Calculated properties

Crystal, Space group, Functional, Result
Rb4CaCe3S8, #166, r²SCAN+rVV10, magnetization 0.051 T; spin polarisation at the Fermi level 100 %
Ba3FeF9, #62, r²SCAN+U, heat of formation -3.7 eV atom⁻¹